Simulation summary

Within r²SCAN, Sc₃Cu₃Ga₈ (Immm, no. 71) is found to have a mean imaginary part of the interband dielectric function from 800 to 2500 nm of 38.